First-principles data

We ran r²SCAN on rhombohedral TiMg₂Y₃S₈ [R3̄m] and found that its isochoric heat capacity (50 K) is 64 J/(mol K), its isochoric heat capacity (100 K) is 176 J/(mol K), its isochoric heat capacity (200 K) is 284 J/(mol K), its isochoric heat capacity (298 K) is 316 J/(mol K), its isochoric heat capacity (600 K) is 340 J/(mol K) and its isochoric heat capacity (1000 K) is 346 J/(mol K).
We ran r2SCAN+rVV10 on monoclinic Ga₂Cu₂Te₃Se [C2] and found that its isochoric heat capacity (50 K) is 76.8 J/(mol K), its isochoric heat capacity (100 K) is 141.6 J/(mol K), its isochoric heat capacity (200 K) is 181.6 J/(mol K), its isochoric heat capacity (298 K) is 191.2 J/(mol K), its isochoric heat capacity (600 K) is 197.6 J/(mol K) and its isochoric heat capacity (1000 K) is 198.4 J/(mol K).
We ran r2SCAN+U on trirutile Cr₂TeO₆ and found that its isochoric heat capacity (50 K) is 9.9 J/(mol K), its isochoric heat capacity (100 K) is 45.0 J/(mol K), its isochoric heat capacity (200 K) is 113.4 J/(mol K), its isochoric heat capacity (298 K) is 155.7 J/(mol K), its isochoric heat capacity (600 K) is 202.5 J/(mol K) and its isochoric heat capacity (1000 K) is 216.0 J/(mol K).
We ran r²SCAN on monoclinic K₃HoP₂O₈ [P2₁/m] and found that its isochoric heat capacity (50 K) is 55 J/(mol K), its isochoric heat capacity (100 K) is 133 J/(mol K), its isochoric heat capacity (200 K) is 210 J/(mol K), its isochoric heat capacity (298 K) is 252 J/(mol K), its isochoric heat capacity (600 K) is 311 J/(mol K) and its isochoric heat capacity (1000 K) is 333 J/(mol K).